Calculated properties

[DFT-r2SCAN] NbPtB (Cmcm): interband ε2 (3 eV) = 20, interband ε2 (5 eV) = 10
[AM05+SOC] V4In3 (P6/mmm), in the unit cell of Ti4In3: density of states within about 0.2 eV of the Fermi level = 1.175 states/eV per atom, largest orbital moment on one atom, in size = 0.036 μB
[DFT-r2SCAN] Mg5InAl (P4/mmm): field gradient Vzz (In) = 6.65 ×10²¹ V/m², field gradient's asymmetry (In) = 0.00, quadrupole coupling size (In) = 124 MHz, highest NQR line (In) = 20.7 MHz, field gradient Vzz (Al) = 1.66 ×10²¹ V/m², field gradient's asymmetry (Al) = 0.00
[MACE-MPA-0 (machine-learned potential)] Ba2CaZnO4 (Cmmm): formation energy = -2.18 eV per atom